Within r2SCAN+rVV10, Pn-3m SiC2N4(111) on Pnma Sr2Ge(010) is found to have a shortest interatomic distance across the interface of 2.29 Å.
Within r2SCAN+D3(BJ), SnPt3S3Se5 (Pm) (+2% biaxial strain in the (001) plane) is found to have a maximum distance from Pt to its first-shell neighbors of 2.539 Å and an εzz (z normal to the (001) plane) of -3.652 %.
SrMg2NiF8 (Cmmm, #65) was studied in r2SCAN+U, where its average QTAIM atomic volume of Sr equals 16.0 Å³, its average QTAIM atomic volume of Mg equals 4.8 Å³, its average QTAIM atomic volume of Ni equals 9.0 Å³ and its average QTAIM atomic volume of F equals 14.9 Å³.
Within r2SCAN, monazite-type LaAsO4 (P21/c) is found to have a magnitude of the As quadrupole coupling constant of 26.5 MHz and a highest As NQR frequency of 13.7 MHz.